DFT-PBEsol gives Li2Ag2SeS [Pm] a volume of the conventional unit cell of 109.8 Å³ and a number of formula units Z of 1.
DFT (r2SCAN) predicts that SrAg2PbS4 [I-42m] has a unit cell volume (16 atoms) of 380.0 Å³.
DFT (r2SCAN) predicts that Zr2Ir5Si3 [Cmc21] has a unit-cell volume of 604.8 Å³ and a number of atoms in the cell of 40.
vdW-DF-cx gives AgNiZn2 [P4/mmm] a cell volume of 53.85 Å³ and a number of formula units Z of 1.
optB88-vdW predicts that Ca3MgTe4 [Pm-3m] has a conventional cell volume (8 atoms) of 250.8 Å³.
hybrid DFT (HSE06) predicts that Ca2V3O8 [C2/m] has a unit cell volume (26 atoms) of 311.5 Å³.
DFT (LDA) gives Zr2SnSSe5 [P3m1] a unit-cell volume (9 atoms) of 213.9 Å³.
HISS predicts that Cu3CS4 [I-42m] has a volume of the conventional unit cell (Z = 2) of 246.8 Å³ and a volume per atom of 15.42 Å³.
HSEsol predicts that AuZnIn2 [P63/mmc] (remark: doubtful: it relaxed to a cell whose proportions differ from the given one's by over 8%) has a unit cell volume (8 atoms) of 170.3 Å³.
DFT (r2SCAN) gives Zn5O4F2 [Pmn21] a cell volume V of 255.2 Å³, a number of atoms in the cell of 22 and a volume per atom of 11.60 Å³.
DFT (r2SCAN) gives Co2H [Pbcn] a cell volume (12 atoms) of 92.76 Å³.
DFT-PBEsol predicts that Sc2Sb2SeTe5 [Cm] has a volume of the conventional unit cell of 540.6 Å³ and a number of formula units Z of 2.
DFT (r2SCAN) gives CsSrP [P4/nmm] a unit cell volume of 234.4 Å³ and a number of formula units Z of 2.
DFT (r2SCAN) predicts that RbB2F7 [P1] has a unit cell volume (10 atoms) of 149.3 Å³.
DFT (r2SCAN) gives Sr2Cu4BiSb3 [P-4m2] a volume of the conventional unit cell of 229.7 Å³ and a number of formula units Z of 1.
r²SCAN+rVV10 gives Ir3WO8 [Immm] a cell volume of 258.6 Å³ and a number of formula units Z of 2.
DFT (r2SCAN) gives YInN2 [P4/nmm] a unit cell volume of 109.6 Å³, a number of atoms in the cell of 8 and a volume per atom of 13.70 Å³.
r²SCAN+rVV10 gives Zr7N8 [C2/m] a unit-cell volume of 377.1 Å³, a number of atoms in the cell of 30 and a volume per atom of 12.57 Å³.
MACE-MPA-0 (machine-learned potential) predicts that Zn2Cd2OTe3 [C2] has a volume of the unit cell (16 atoms) of 428.4 Å³.
DFT-PBEsol gives ZrMoO5 [I4mm] a cell volume (14 atoms) of 270.5 Å³.
r²SCAN+rVV10 gives ZnAlSbTe [R3m] a unit cell volume (hexagonal axes) of 344.2 Å³, a number of atoms in the cell of 12 and a volume per atom of 28.68 Å³.
DFT-PBEsol predicts that AlSb [Pa-3] has a unit cell volume of 422.6 Å³, a number of atoms in the cell of 16 and a volume per atom of 26.41 Å³.
rSCAN gives CsKGe2As2 [P3m1] a volume of the conventional unit cell of 175.4 Å³ and a number of atoms in the cell of 6.
DFT-PBEsol gives NaLaRuH6 [F-43m] a unit cell volume (Z = 4) of 376.0 Å³.